DFT results

- Ni3P-type Ta$_3$Ge: r2SCAN elastic shear modulus 77 GPa, elastic modulus 207 GPa
- YF$_3$ (P6$_3$/m), T/K = 600: r2SCAN upper cut-off frequency enclosing 50% of the integrated spectral thermal conductivity κ(ω) for 100 nm grains 88 cm-1, upper cut-off frequency enclosing 90% of the integrated spectral thermal conductivity κ(ω) for 100 nm grains 239 cm-1